* Cr2RhPt (Cmmm, no. 65), in the V2RhPt lattice: DFT (r2SCAN) N(E) within ~0.2 eV of E_F 1.111 states/eV per atom, mean Fermi speed 3.746 10⁵ m/s, spin polarization near the Fermi level 42.24 %, shear modulus (VRH average) 110.2 GPa, Hill-averaged Young's modulus 273.9 GPa, maximum atom-resolved spin moment 2.943 μB
* Sc4TiPt5 (P4/mmm, no. 123): DFT (r2SCAN) rigidity modulus 39.1 GPa, elastic modulus 108 GPa, Poisson's ratio ν 0.38, ρ 11.5 g/cc, B 154 GPa, universal anisotropic index 0.72
* C14 WBe2 (P63/mmc, no. 194): Eliashberg theory (on r2SCAN's linear response, with PBEsol's spin-orbit correction) γ (r2SCAN, with SOC correction if any) 4.21 mJ/(mol K²), anisotropic Eliashberg T_c (r2SCAN, with any spin-orbit correction) 2.2 K, EPC constant λ (r2SCAN, SOC-corrected where applicable) 0.49, r2SCAN superconducting transition temperature from isotropic Eliashberg theory including any spin-orbit correction 2.2 K, r2SCAN pairing gap variation over the Fermi surface, with spin-orbit correction if any 29 %, London magnetic penetration depth of the defect-free crystal (r2SCAN plus any SOC correction) 87 nm
* RbAgCl3 (I4/mmm, no. 139): HSEsol ρ 3.87 g/cc, signed distance to the hull of all other phases (positive above) -18 meV atom⁻¹
* RbGeVTe3 (P21/m, no. 11): r2SCAN+rVV10 magnetic moment 0.33 μ_B/atom
* PtPd8Sn2 (Immm, no. 71): DFT (PBEsol) volume 16.0 Å³/atom
* Ba2Ag3In (Cm, no. 8): DFT (r2SCAN) occupation n_5p per Ba atom 6.0, occupied Ba 5p band centre relative to E_F -14.06 eV, occupation n_4d per Ag atom 9.9, occupied Ag 4d band centre relative to E_F -4.77 eV, occupation n_5s per In atom 1.6, occupied In 5s band centre relative to E_F -5.31 eV
* CsCuBeS2 (Cmme): DFT (r2SCAN) m_h* (∥ a) 0.31 m₀, hole effective mass along c 1.4 m₀
* KCaCuF6 (Imma): r2SCAN shifted to the HSE06 gap refractive index for 589 nm light polarised parallel to the a-axis 1.61, refractive index at 589 nm for light polarized along b 1.60, real part of the refractive index for E ∥ c at 589 nm 1.65
* PoSbBr (P3m1, no. 156), two-dimensional (2D) nanosheet, 2-layer slab: DFT-LDA energy of cleavage 0.50 J/m2
* RhSiTe (P21/c), electrons: HSE06 with spin–orbit coupling Seebeck coefficient (1e+18 cm⁻³ doping, 600 K) -593 μV/K, Seebeck coefficient (1e+19 cm⁻³ doping, 600 K) -400 μV/K, Seebeck coefficient (1e+20 cm⁻³ doping, 600 K) -241 μV/K, Seebeck coefficient (1e+21 cm⁻³ doping, 600 K) -133 μV/K
* CsRbCuAs (P21/m): r2SCAN+rVV10 shifted to the HSE06 gap calculated absorption threshold measured from the band-gap energy 0.20 eV, absorption threshold for vertical transitions at α = 10 μm⁻¹ 2.46 eV, direct optical absorption coefficient α at λ = 589 nm 1.8 per μm, ideal solar cell efficiency for a 0.5 μm thick absorber with direct absorption only 22.4 %
* BaMg2Sn2 (I4/mmm, no. 139): DFT (r2SCAN) V_zz at the Ba nucleus 4.60 ×10²¹ V/m², η of the EFG at Ba 0.00, magnitude of the Ba quadrupole coupling constant 26.2 MHz, highest NQR transition frequency for Ba 13.1 MHz, V_zz at the Mg nucleus -0.30 ×10²¹ V/m², η of the EFG at Mg 0.00
* RbLiBr2 (Immm, no. 71), -0.75% [100] uniaxial strain: WC calculated energy gap 4.16 eV
* Hf6GeAs3P2 (C2/m, no. 12): DFT (r2SCAN) volume 19.1 Å³/atom
* LaTiOSe2 (C2/m, no. 12): DFT (r2SCAN) normalized volume derivative of the magnetic moment, (V/M)(dM/dV) 0.65, B 92.9 GPa